Task: estimate the r2SCAN result for MgGa<sub>6</sub>Sn (P4/mmm).
Answer: average QTAIM charge of Mg 1.56 e, average QTAIM charge of Ga -0.28 e and average QTAIM charge of Sn 0.10 e

Q: What does r2SCAN+rVV10 give for C12H18ClNO2 (P21)?
A: The electron effective mass along b is 1.5 m0 and the electron m* (∥ a) is 1.6 m0.

Task: estimate the the study of adsorption in BEEF-vdW (on RPBE's structures) result for the (0001) surface of Nb7Ni6 (R-3m).
Answer: BEEF-vdW ensemble uncertainty in the H adsorption energy 0.08 eV, BEEF-vdW uncertainty in the adsorption energy of OH 0.20 eV and Bayesian error estimate (BEEF-vdW) for the difference in hydrogen and OH adsorption energies 0.14 eV

Task: estimate the r2SCAN result for Zn<sub>3</sub>Ga<sub>3</sub>Al<sub>2</sub> (P-1) (remark: metallic, and in good metals electrons carry most of the heat).
Answer: bulk/shear modulus ratio 4.67, longitudinal elastic wave velocity (v<sub>l</sub>) 3.68 km/s, speed of sound (transverse waves) 1.50 km/s, average acoustic velocity 1.70 km/s, Debye temperature (Θ<sub>D</sub>) 200 K and κ<sub>L</sub>,min 0.58 W/m·K

Task: estimate the r2SCAN result for Sc4Pd3Zn2 (C2/m).
Answer: absorptive part of the interband relative permittivity at 3 eV 12 and absorptive part of the interband relative permittivity at 5 eV 9.5

Task: estimate the r2SCAN result for Pd2TeSeS2 (P1, no. 1).
Answer: longest Te–neighbour distance in the first coordination sphere 2.587 angstrom

Task: estimate the HSE06+BSE result for CsInMo<sub>2</sub>O<sub>8</sub> (P-3m1).
Answer: ground-state direct-exciton binding energy 2.521 eV, excitation energy of the lowest-lying bright excitonic state 3.973 eV and n<sub>BSE</sub>(589 nm) 1.785

Q: What does optB86b-vdW give for CsOH (Cmc2<sub>1</sub>)?
A: The E<sub>f</sub> is -1.4 eV atom⁻¹.
In experiments on CsOH (II), the formation enthalpy is -1.41 eV/atom.

Task: estimate the r2SCAN with HSE06 band edges result for Mg<sub>Al</sub> in Ga<sub>3</sub>AlN<sub>4</sub> (P-43m) (remark: further charges may be stable).
Answer: acceptor level (0/-1) above E<sub>v</sub> 0.68 eV and acceptor level (0/-1) below E<sub>c</sub> 2.95 eV

Task: estimate the vdW-DF-C09 result for Pt<sub>3</sub>Zn<sub>2</sub>Al (Cmmm).
Answer: density of states N(E) averaged over approximately E<sub>F</sub> ± 0.2 eV 0.270 states/eV per atom

Q: What does r2SCAN+rVV10 give for C13H17N3O (Cc)?
A: The effective mass of electrons along the crystallographic c axis is 0.86 m0, the electron effective mass perpendicular to the bc plane is 10 m0 and the electron effective mass along b is 22 m0.

Q: What does r2SCAN+rVV10 give for Ba<sub>4</sub>SbPCl<sub>2</sub> (P2/m)?
A: The Sb-site V<sub>zz</sub> is 5.65 ×10²¹ V/m², the asymmetry parameter η of the Sb EFG tensor is 0.27, the magnitude of C<sub>Q</sub>(Sb) is 74.2 MHz, the highest-frequency Sb NQR line is 21.9 MHz, the P-site V<sub>zz</sub> is 1.50 ×10²¹ V/m² and the asymmetry parameter η of the P EFG tensor is 0.37.

Q: What does r2SCAN+rVV10 give for InSbS<sub>2</sub> (R-3m)?
A: The magnitude of C<sub>Q</sub>(Sb) is 346 MHz, the highest-frequency Sb NQR line is 104 MHz, the S-site V<sub>zz</sub> is 4.22 ×10²¹ V/m², the asymmetry parameter η of the S EFG tensor is 0.00, the magnitude of C<sub>Q</sub>(S) is 7.07 MHz and the highest-frequency S NQR line is 3.54 MHz.

Q: What does r2SCAN give for BiZrO<sub>4</sub> (P-1)?
A: The volume is 13 Å³/atom.

Q: What does MACE-MPA-0 (machine-learned potential) give for MgSn5Se6 (C2/m) (+1.8% shear strain between [100] and [010])?
A: The strain energy E<sub>s</sub> is 0.513 meV/atom and the shearing stress is 0.341 GPa.

Q: What does PBEsol give for K2TlSbTe3 (P213)?
A: The ρ is 5.18 g/cm3 and the energy relative to competing phases is 13 meV/atom.